{"formula": "Ag5AsSe4", "sg": "P1", "case": "CB electrons", "xc": "r2SCAN+SOC", "remark": "The undoped crystal's own electrons and holes change the coefficient by 10 μV/K or more up to 10¹⁸ per cm³ at 900 K, and the second set's often at heavier doping and lower temperature too. Those values hang on the gap, and on giving electrons and holes the same relaxation time. r2SCAN usually makes a gap too narrow. HSE06 gives these bands a gap of 1.52 eV", "(PF/τ)_max (300 K) [×10¹⁰ W/(m K² s)]": 12, "(PF/τ)_max (600 K) [×10¹⁰ W/(m K² s)]": 31, "(PF/τ)_max (900 K) [×10¹⁰ W/(m K² s)]": 47}